Calculated properties

Cd$_2$Cl$_8$NaPb (space group P2/m, #10); r²SCAN+rVV10; states at Fermi level with spin-orbit coupling 0.26 per eV per atom
Cl$_6$CsVY (space group P312, #149); r²SCAN+U+rVV10; net moment 0.33 μB per atom